{"compound": "Ag₂BGaS₄", "space_group": "I4̄", "method": "self-consistent phonons (a learned potential corrected by r²SCAN, on DFT's structure as the potential relaxed it when warm)", "SCPH vibrational entropy S_vib at room temperature (r2SCAN-corrected potential) [J/(mol K)]": 239.2, "vibrational free energy F_vib at room temperature (SCPH, r²SCAN-corrected ML potential) [meV atom⁻¹]": -3.1, "V(300 K) from SCPH with an ML potential corrected to r²SCAN [Å^3/atom]": 18.96, "anharmonicity score σ^A at room temperature from SCPH using an r2SCAN-corrected MLIP": 0.263}
{"compound": "tantalum monosulfide (TaS)", "space_group": "P6̄m2", "system": "temperature: 300", "method": "self-consistent phonons (a learned potential corrected by r²SCAN, on DFT's structure as the potential relaxed it when warm)", "SCPH vibrational entropy S_vib at room temperature (r2SCAN-corrected potential) [J/(mol K)]": 58.2, "dynamical stabilization temperature (SCPH, r2SCAN-corrected potential) [K]": 0.0, "degree of anharmonicity σ at room temperature from SCPH with a machine-learned potential corrected to r2SCAN, neglecting zero-point vibrations": 0.20}
{"compound": "Bi₂La₃Te₃", "space_group": "P4/nmm", "system": "temperature: 300", "method": "self-consistent phonons (a learned potential corrected by r²SCAN+rVV10, on DFT's structure as the potential relaxed it when warm)", "SCPH vibrational entropy S_vib at room temperature (r2SCAN-corrected potential) [J/(mol K)]": 377.6, "dynamical stabilization temperature (SCPH, r2SCAN-corrected potential) [K]": 0.0, "degree of anharmonicity σ at room temperature from SCPH with a machine-learned potential corrected to r2SCAN, neglecting zero-point vibrations": 0.20}
{"compound": "PSc₂Sn", "space_group": "P6₃/mmc", "system": "temperature: 300", "method": "self-consistent phonons (a learned potential corrected by r²SCAN, on DFT's structure as the potential relaxed it when warm)", "SCPH vibrational entropy S_vib at room temperature (r2SCAN-corrected potential) [J/(mol K)]": 124.4, "dynamical stabilization temperature (SCPH, r2SCAN-corrected potential) [K]": 120, "degree of anharmonicity σ at room temperature from SCPH with a machine-learned potential corrected to r2SCAN, neglecting zero-point vibrations": 0.25}
{"compound": "CoScSi", "space_group": "Pnma", "system": "temperature: 300", "method": "self-consistent phonons (a learned potential corrected by r²SCAN, on DFT's structure as the potential relaxed it when warm)", "SCPH vibrational entropy S_vib at room temperature (r2SCAN-corrected potential) [J/(mol K)]": 69.9, "dynamical stabilization temperature (SCPH, r2SCAN-corrected potential) [K]": 0.0, "degree of anharmonicity σ at room temperature from SCPH with a machine-learned potential corrected to r2SCAN, neglecting zero-point vibrations": 0.16}
{"compound": "CaLiP", "space_group": "Pnma", "system": "temperature: 300", "method": "self-consistent phonons (a learned potential corrected by r²SCAN, on DFT's structure as the potential relaxed it when warm)", "SCPH vibrational entropy S_vib at room temperature (r2SCAN-corrected potential) [J/(mol K)]": 72.3, "dynamical stabilization temperature (SCPH, r2SCAN-corrected potential) [K]": 0.0, "degree of anharmonicity σ at room temperature from SCPH with a machine-learned potential corrected to r2SCAN, neglecting zero-point vibrations": 0.20}
{"compound": "AlS₃Y₄", "space_group": "Pm3̄m", "system": "temperature: 300", "method": "self-consistent phonons (a learned potential corrected by r²SCAN, on DFT's structure as the potential relaxed it when warm)", "SCPH vibrational entropy S_vib at room temperature (r2SCAN-corrected potential) [J/(mol K)]": 240.0, "dynamical stabilization temperature (SCPH, r2SCAN-corrected potential) [K]": 0.0, "degree of anharmonicity σ at room temperature from SCPH with a machine-learned potential corrected to r2SCAN, neglecting zero-point vibrations": 0.17}
{"compound": "tetragonal thallium indium diselenide (TlInSe2)", "system": "temperature: 300", "method": "self-consistent phonons (a learned potential corrected by r²SCAN+rVV10, on DFT's structure as the potential relaxed it when warm)", "SCPH vibrational entropy S_vib at room temperature (r2SCAN-corrected potential) [J/(mol K)]": 191.2, "dynamical stabilization temperature (SCPH, r2SCAN-corrected potential) [K]": 0.0, "degree of anharmonicity σ at room temperature from SCPH with a machine-learned potential corrected to r2SCAN, neglecting zero-point vibrations": 0.25}
{"compound": "Ge₁₃Si₄", "space_group": "Fd3̄m", "system": "temperature: 300", "method": "self-consistent phonons (a learned potential corrected by r²SCAN, on DFT's structure as the potential relaxed it when warm)", "SCPH vibrational entropy S_vib at room temperature (r2SCAN-corrected potential) [J/(mol K)]": 483, "dynamical stabilization temperature (SCPH, r2SCAN-corrected potential) [K]": 0.0, "degree of anharmonicity σ at room temperature from SCPH with a machine-learned potential corrected to r2SCAN, neglecting zero-point vibrations": 0.15}
{"compound": "B2 AuY", "system": "temperature: 300", "method": "self-consistent phonons (a learned potential corrected by r²SCAN, on DFT's structure as the potential relaxed it when warm)", "SCPH vibrational entropy S_vib at room temperature (r2SCAN-corrected potential) [J/(mol K)]": 98.0, "dynamical stabilization temperature (SCPH, r2SCAN-corrected potential) [K]": 0.0, "degree of anharmonicity σ at room temperature from SCPH with a machine-learned potential corrected to r2SCAN, neglecting zero-point vibrations": 0.32}
{"compound": "OsTc₃Y₂", "space_group": "P6₃/mmc", "system": "temperature: 300", "method": "self-consistent phonons (a learned potential corrected by r²SCAN, on DFT's structure as the potential relaxed it when warm)", "SCPH vibrational entropy S_vib at room temperature (r2SCAN-corrected potential) [J/(mol K)]": 217.8, "degree of anharmonicity σ at room temperature from SCPH with a machine-learned potential corrected to r2SCAN, neglecting zero-point vibrations": 0.27}
{"compound": "Ca3In2O6", "space_group": "Pbam", "system": "temperature: 300", "method": "self-consistent phonons (a learned potential corrected by r²SCAN, on DFT's structure as the potential relaxed it when warm)", "SCPH vibrational entropy S_vib at room temperature (r2SCAN-corrected potential) [J/(mol K)]": 232, "dynamical stabilization temperature (SCPH, r2SCAN-corrected potential) [K]": 20, "degree of anharmonicity σ at room temperature from SCPH with a machine-learned potential corrected to r2SCAN, neglecting zero-point vibrations": 0.24}
{"compound": "MgNY₃", "space_group": "Pm3̄m", "system": "temperature: 300", "method": "self-consistent phonons (a learned potential corrected by r²SCAN, on DFT's structure as the potential relaxed it when warm)", "SCPH vibrational entropy S_vib at room temperature (r2SCAN-corrected potential) [J/(mol K)]": 157.5, "degree of anharmonicity σ at room temperature from SCPH with a machine-learned potential corrected to r2SCAN, neglecting zero-point vibrations": 0.19}
{"compound": "C₁₆Nb₁₅Tc", "space_group": "Im3̄m", "system": "temperature: 300", "method": "self-consistent phonons (a learned potential corrected by r²SCAN, on DFT's structure as the potential relaxed it when warm)", "SCPH vibrational entropy S_vib at room temperature (r2SCAN-corrected potential) [J/(mol K)]": 608, "degree of anharmonicity σ at room temperature from SCPH with a machine-learned potential corrected to r2SCAN, neglecting zero-point vibrations": 0.26}
{"compound": "Ag₅BaLa₄", "space_group": "P4/mmm", "system": "temperature: 300", "method": "self-consistent phonons (a learned potential corrected by r²SCAN, on DFT's structure as the potential relaxed it when warm)", "SCPH vibrational entropy S_vib at room temperature (r2SCAN-corrected potential) [J/(mol K)]": 543, "dynamical stabilization temperature (SCPH, r2SCAN-corrected potential) [K]": 0.0, "degree of anharmonicity σ at room temperature from SCPH with a machine-learned potential corrected to r2SCAN, neglecting zero-point vibrations": 0.33}
{"compound": "Co₁₆Fe₇LiPSn₇", "space_group": "F4̄3m", "system": "temperature: 300", "method": "self-consistent phonons (a learned potential corrected by r²SCAN, on DFT's structure as the potential relaxed it when warm)", "SCPH vibrational entropy S_vib at room temperature (r2SCAN-corrected potential) [J/(mol K)]": 912, "dynamical stabilization temperature (SCPH, r2SCAN-corrected potential) [K]": 0.0, "degree of anharmonicity σ at room temperature from SCPH with a machine-learned potential corrected to r2SCAN, neglecting zero-point vibrations": 0.16}
{"compound": "scandium vanadate (ScVO₄)", "space_group": "Cmcm", "system": "temperature: 300", "method": "self-consistent phonons (a learned potential corrected by r²SCAN, on DFT's structure as the potential relaxed it when warm)", "SCPH vibrational entropy S_vib at room temperature (r2SCAN-corrected potential) [J/(mol K)]": 105.0, "dynamical stabilization temperature (SCPH, r2SCAN-corrected potential) [K]": 0.0, "degree of anharmonicity σ at room temperature from SCPH with a machine-learned potential corrected to r2SCAN, neglecting zero-point vibrations": 0.18}